{"compound": "melilite-type Sr₂CdGe₂OS₆", "method": "HSEsol", "cell volume (24 atoms) [Å³]": 564.7}
{"compound": "indium titanium nitride (In₂Ti₄N₃)", "space_group": "P3̄m1", "method": "DFT-r2SCAN", "unit cell volume [Å³]": 117.7, "number of formula units Z": 1}
{"compound": "Al₂AsP", "space_group": "R3m", "method": "PBE+D3(BJ)", "unit cell volume (hexagonal axes) [Å³]": 257.6, "number of atoms in the cell": 12}
{"compound": "ClF", "space_group": "P2₁/c", "method": "r2SCAN+rVV10", "cell volume [Å³]": 141.8, "number of atoms in the cell": 8, "volume per atom [Å³]": 17.72}
{"compound": "Ta₃V intermetallic", "space_group": "P2/m", "method": "DFT-PBEsol", "unit cell volume (Z = 1) [Å³]": 66.45, "volume per atom [Å³]": 16.61}
{"compound": "KLa(O2)2", "space_group": "I-42d", "method": "DFT-r2SCAN", "unit cell volume (Z = 4) [Å³]": 409.4}
{"compound": "bismuth indium niobium telluride (BiInNbTe₅)", "space_group": "P3", "method": "r2SCAN+rVV10", "volume of the conventional unit cell [Å³]": 1066, "number of formula units Z": 4, "volume per atom [Å³]": 33.30}
{"compound": "CaCr2As2", "space_group": "I4/mmm", "method": "DFT-r2SCAN", "conventional cell volume (10 atoms) [Å³]": 194.2}
{"compound": "Mn₂CuAu₆ intermetallic", "space_group": "P4₂/mnm", "method": "DFT-r2SCAN", "unit cell volume [Å³]": 293.8, "number of atoms in the cell": 18, "volume per atom [Å³]": 16.32}
{"compound": "In₂SiS", "space_group": "I4̄2d", "method": "PET-MAD-S 1.6 (machine-learned potential)", "unit cell volume (Z = 4) [Å³]": 432.7}
{"compound": "Chevrel-phase PbMo₆Se₈", "method": "DFT-r2SCAN", "unit cell volume (hexagonal axes, 45 atoms) [Å³]": 972.0}
{"compound": "VO(OH)2", "space_group": "Ima2", "method": "r2SCAN+D4", "unit-cell volume [Å³]": 199.9, "number of formula units Z": 4}
{"compound": "Cu₃(TeO₃)₂Br₂", "space_group": "C2/m", "method": "r2SCAN+U+rVV10", "cell volume V (26 atoms) [Å³]": 450.3}
{"compound": "scandium indium nitride (ScInN₂)", "space_group": "P3̄m1", "method": "DFT-r2SCAN", "volume of the unit cell [Å³]": 144.8, "number of formula units Z": 3}
{"compound": "La27As22Te7", "space_group": "C2/m", "method": "r2SCAN+rVV10", "unit cell volume (Z = 2) [Å³]": 3515}
{"compound": "CaCoCmO₄", "space_group": "I4mm", "method": "r2SCAN+U", "cell volume V (14 atoms) [Å³]": 164.5}